GdAu3 (Pm-3m) was studied in r²SCAN, where its cell volume V equals 82.72 Å³ and its number of atoms in the cell equals 4.
Within SevenNet-0 (machine-learned potential), NbS2 (P42/mnm) is found to have a conventional cell volume (Z = 2) of 125.7 Å³.
Within PET-MAD-S 1.6+D3(BJ) (machine-learned potential), cubic perovskite cesium cadmium fluoride (#221) is found to have a volume of the unit cell (5 atoms) of 88.50 Å³ and a volume per atom of 17.70 Å³.
monoclinic Zn2CaPBr3 (#6) was studied in PET-OMAD-S+D3(BJ) (machine-learned potential), where its unit cell volume (Z = 1) equals 175.1 Å³.
Within r2SCAN+rVV10, orthorhombic Al2CO (aluminum monoxycarbide) (#33) is found to have a unit-cell volume (Z = 4) of 177.1 Å³.
Within r²SCAN, cubic AlRhV6 (#200) is found to have a conventional cell volume of 107.5 Å³ and a number of atoms in the cell of 8.
Within r²SCAN, rhombohedral NbTiO2 (#166) is found to have a unit cell volume (hexagonal axes, Z = 9) of 424.8 Å³.
tetragonal Pb2ZrTiO6 (PZT 50/50) (#99) was studied in r²SCAN, where its volume of the conventional unit cell (10 atoms) equals 137.7 Å³.
β-NaFeO2-type lithium indium diselenide was studied in PBE, where its volume of the conventional unit cell (16 atoms) equals 434.2 Å³.
tetragonal InN (indium nitride) (#136) was studied in MACE-MPA-0 (machine-learned potential), where its unit-cell volume equals 135.6 Å³ and its number of formula units Z equals 4.
Within SevenNet-l3i5 (machine-learned potential), orthorhombic AgCuPt2Mn4 (#21) (remark: not the ground state) is found to have a volume of the conventional unit cell (Z = 2) of 229.1 Å³.
Sc2O3 (R-3c) was studied in MN15, where its unit cell volume (hexagonal axes, 30 atoms) equals 349.8 Å³.
Within HSE06, GeC (Ama2) is found to have a unit cell volume of 257.9 Å³ and a number of atoms in the cell of 16.
Within r²SCAN, tetragonal CuMgLaSi2 (#119) is found to have a unit cell volume of 190.9 Å³ and a number of atoms in the cell of 10.
ZnSnSi2O7 (C2) was studied in MACE-MPA-0 (machine-learned potential), where its unit-cell volume equals 258.0 Å³ and its number of formula units Z equals 2.
rhombohedral MnCr3Hf2 (#166) was studied in r2SCAN+rVV10, where its unit cell volume (hexagonal axes, 18 atoms) equals 257.0 Å³.